Ca5TiSn4(BO3)10 (P-1) / r2SCAN / second-order elastic constant C44 71.5 GPa / second-order elastic constant C55 103 GPa / second-order elastic constant C66 45.1 GPa / second-order elastic constant C14 -6.4 GPa / second-order elastic constant C15 -6.4 GPa / second-order elastic constant C16 11.6 GPa
tetragonal Ag4 Au1 F1 (#123) / r2SCAN / second-order elastic constant C11 161 GPa / second-order elastic constant C12 68.0 GPa / second-order elastic constant C13 97.9 GPa / second-order elastic constant C33 146 GPa / second-order elastic constant C44 6.0 GPa / second-order elastic constant C66 8.7 GPa
Ru6GaAl5 (Immm) / r2SCAN / second-order elastic constant C11 388 GPa / second-order elastic constant C12 163 GPa / second-order elastic constant C13 117 GPa / second-order elastic constant C22 343 GPa / second-order elastic constant C23 163 GPa / second-order elastic constant C33 389 GPa
γ-MnO₂ (#12) / r²SCAN+U / second-order elastic constant C44 104 GPa / second-order elastic constant C55 66.3 GPa / second-order elastic constant C66 152 GPa / second-order elastic constant C15 -53.4 GPa / second-order elastic constant C25 0.4 GPa / second-order elastic constant C35 19.0 GPa
BaPtSb2 (P2/m) / r²SCAN+rVV10 / second-order elastic constant C44 28.5 GPa / second-order elastic constant C55 30.0 GPa / second-order elastic constant C66 53.6 GPa / second-order elastic constant C15 -11.4 GPa / second-order elastic constant C25 -28.9 GPa / second-order elastic constant C35 4.6 GPa
Y2Au3Ga4Al (P-4m2) / r2SCAN / second-order elastic constant C11 149 GPa / second-order elastic constant C12 67.0 GPa / second-order elastic constant C13 93.8 GPa / second-order elastic constant C33 164 GPa / second-order elastic constant C44 40.9 GPa / second-order elastic constant C66 42.1 GPa
monoclinic C5 N3 Ti16 (#8) / r2SCAN / second-order elastic constant C46 1.8 GPa
orthorhombic Cu3 S2 Se2 V1 (#35) / r2SCAN / second-order elastic constant C11 83.0 GPa / second-order elastic constant C12 33.3 GPa / second-order elastic constant C13 20.0 GPa / second-order elastic constant C22 74.1 GPa / second-order elastic constant C23 20.2 GPa / second-order elastic constant C33 88.6 GPa